DFT results

Li2SrCrN3 (space group Pbca) by DFT (r2SCAN) → mean Bader charge (Li) 0.87 e, mean Bader charge (Sr) 1.50 e, mean Bader charge (Cr) 1.59 e, mean Bader charge (N) -1.61 e
Pd2Cu2Ag2Au (space group #12) by DFT (r2SCAN) → shear modulus 38.7 GPa, Young's modulus 107 GPa, Poisson ratio 0.38, density 11.9 g/cm³, hydrostatic bulk modulus 145 GPa, universal anisotropy index 1.8
TiVCoAl (space group #216) by r2SCAN with spin–orbit coupling → spin magnetisation 0.64 T
defect chalcopyrite zinc aluminum telluride by r2SCAN+rVV10 → volume 30 Å³ per atom
BaCu(CO3)F2 (space group #57) by DFT (r2SCAN) → electrons per atom (filled shells, Ba 5p) 6.0, band centre from the valence band top (filled shells, Ba 5p) -11.42 eV, electrons per atom (filled shells, Cu 3d) 9.2, band centre from the valence band top (filled shells, Cu 3d) -2.37 eV, electrons per atom (filled shells, C 2p) 1.4, band centre from the valence band top (filled shells, C 2p) -7.17 eV
Ba3Sb2O (space group #55) by r2SCAN+rVV10 shifted to the HSE06 gap → calculated onset above band gap 0.31 eV, onset of direct absorption at 10 per μm 1.93 eV, direct absorption at 589 nm 8.2 per μm, efficiency of an ideal solar cell 0.5 μm thick by direct absorption 24.1 %
Ca2Zn2Al3 (space group #12) by DFT (r2SCAN) → electrons per atom (filled shells, Zn 3d) 9.9, band centre from the Fermi level (filled shells, Zn 3d) -7.49 eV, electrons per atom (filled shells, Al 3p) 3.0, band centre from the Fermi level (filled shells, Al 3p) -2.62 eV
Sc3Ag4 (space group I4/mmm), (001) surface, ending in Sc over Ag, Ag, Sc and Ag by DFT (r2SCAN) → outer atoms move out from slab middle (Sc) -0.09 Å
K2MgZrSe3S (space group #12), C2/m ordering, 44% unlike pairs by DFT (PBEsol) → calculated band gap 0.8 eV
wurtzite beryllium monoxide, F_O-F_O by PBE0 → metastable transition level above valence band (0/-1) 8.61 eV, metastable transition level above valence band (-1/-2) 8.61 eV
Rb3Pb2PaSe6 (space group #12) by r2SCAN+rVV10 → electrons per atom (filled shells, Rb 4p) 6.0, band centre from the valence band top (filled shells, Rb 4p) -10.65 eV, electrons per atom (filled shells, Pb 6s) 1.9, band centre from the valence band top (filled shells, Pb 6s) -6.65 eV, electrons per atom (filled shells, Pb 6p) 1.6, electrons per atom (filled shells, Pa 6d) 2.7
SrAlSn3 (space group C2/m) by DFT (r2SCAN) → reflectance (450 nm) 64 %, reflectance (550 nm) 63 %, reflectance (633 nm) 63 %, reflectance (650 nm) 63 %
cassiterite (tin(IV) oxide), H_O center by hybrid DFT (HSE06) (remark: further charges may be stable) → transition level below conduction band (+1/0) 0.03 eV; vs observed: SnO2 (P42/mnm): defect level below the conduction band 50 meV (single crystal, for H, donor, after exposure to H2)
GeTe2F12 (space group Pnnm) by DFT (r2SCAN) → formation energy -2.4 eV per atom
hexagonal CrSi2(10-10)/tetragonal ZrO2(100) stack by r2SCAN+rVV10 → shortest distance across 1.98 Å
AgZn3F8 (space group Cm) by DFT (r2SCAN) → Curie Weiss temperature 3.7 K
Na2Be2Si3O9 (space group #62) by hybrid DFT (HSE06) → calculated band gap 6.4 eV
PuIn (space group P4/mmm) by DFT (r2SCAN) → resistivity times mean free path along worst axis 44.5 ×10⁻¹⁶ Ω m²
Ta4Ir (space group #87) by PET-OMat-S (machine-learned potential) → lowest optical phonon at the zone centre (negative if imaginary) 101.3 cm⁻¹
molybdenum sulfoselenide (MoSeS) (space group #164) by r2SCAN+rVV10 → volume 19 Å³ per atom
monoclinic zirconium(IV) oxide (space group #14), Sr_Zr-Ti_Zr by hybrid DFT (HSE06) (remark: the host may rearrange around Sr_Zr–Ti_Zr(0)) → net spin moment (charge 0) 0 μB
orthorhombic SrPbO3 (space group Pnma), electrons by HSE06 with spin–orbit coupling → Seebeck coefficient at 600 K (doping 1e+18 per cm³) -480 μV/K, Seebeck coefficient at 600 K (doping 1e+19 per cm³) -285 μV/K, Seebeck coefficient at 600 K (doping 1e+20 per cm³) -115 μV/K
Sc2MnRu3 (space group #164) by DFT (PBEsol) → volume 15 Å³ per atom
Yb2CdPb (space group #225) by DFT (r2SCAN) → colour CIELAB (L*) 79, colour CIELAB (a*) 4, colour CIELAB (b*) -7, colour CIELAB (C*) 8
Ta3SBr6Cl (space group #156) by r2SCAN+rVV10 → mean Bader basin volume (Ta) 13.9 Å³, mean Bader basin volume (S) 24.3 Å³, mean Bader basin volume (Br) 29.8 Å³, mean Bader basin volume (Cl) 26.0 Å³
NbW3Co3NiGe4 (space group #6) by DFT-LDA → density of states within about 0.4 eV of the Fermi level 0.687 states/eV per atom
YIn8 (space group I4/mmm) by DFT (r2SCAN) (remark: elastically unstable) → elastic constant (C11) 45.6 GPa, elastic constant (C12) 58.2 GPa, elastic constant (C13) 44.9 GPa, elastic constant (C33) 58.8 GPa, elastic constant (C44) 6.3 GPa, elastic constant (C66) -9.6 GPa
MnCl2·2H2O (space group #12) by r2SCAN+U+rVV10 → highest mode slope -12.8 cm-1/GPa, highest mode Gruneisen parameter -0.08, least Gruneisen parameter of modes from 50 cm-1 -0.18, bulk modulus 24 GPa
Mg2Pd4Cu2B (space group #139) by DFT (r2SCAN) → field gradient Vzz (B) 0.45 ×10²¹ V/m², field gradient's asymmetry (B) 0.00, quadrupole coupling size (B) 0.438 MHz, highest NQR line (B) 0.219 MHz
Mg4LiAg2 (space group #166) by DFT (PBEsol) → volume 20 Å³ per atom
Ca2PtAu (space group Fm-3m) by DFT (r2SCAN) → states at the Fermi level 0.51 per eV per atom
Sc6PtSb2 (space group P-62m) by DFT (r2SCAN) → states at the Fermi level per eV per atom of its element (Sc 3d) 0.85, states at the Fermi level per eV per atom of its element (Pt 5d) 0.14, states at the Fermi level per eV per atom of its element (Sb 5s) 0.008, states at the Fermi level per eV per atom of its element (Sb 5p) 0.058